With DFT (r2SCAN), we obtain for Sc3SbP (Pmmn) a DOS at EF with SOC of 0.55 per eV per atom. Calculations on Ba2SrPt2 (C2/m) with DFT (r2SCAN) yield a DOS at EF with SOC of 0.42 per eV per atom. With DFT (r2SCAN), we obtain for Ti2PbC MAX phase a DOS at EF with SOC of 0.51 per eV per atom. Calculations on Ru4AuAl5 (P4/mmm) with DFT (r2SCAN) yield a DOS at EF with SOC of 0.56 per eV per atom. With DFT (r2SCAN), we obtain for IrPd2Ga8 (C2/m) a DOS at EF with SOC of 0.32 per eV per atom. With DFT (r2SCAN), we obtain for La2Pm3PuN6 (C2/m) a DOS at EF with SOC of 0.30 per eV per atom. With DFT (r2SCAN), we obtain for La2Cu3AuSn4 (P-4m2) a DOS at EF with SOC of 0.37 per eV per atom.